Computed values

vdW-DF3-opt1 predicts that RbKAuBr4 (Pmmm) has a cell volume of 234.8 Å³ and a number of atoms in the cell of 7.

DFT (PBE) gives rhombohedral Ca$_8$ZnCuO$_{10}$ (R-3m) a cell volume (hexagonal axes, Z = 3) of 793.1 Å³ and a volume per atom of 13.22 Å³.

r2SCAN meta-GGA predicts that tetragonal Ca$_2$IrZnC (P4/mmm) has a cell volume (Z = 1) of 99.30 Å³.

DFT-LDA predicts that rhombohedral W$_4$Nb$_3$ (R3m) has a cell volume (hexagonal axes) of 339.0 Å³, a number of formula units Z of 3 and a volume per atom of 16.14 Å³.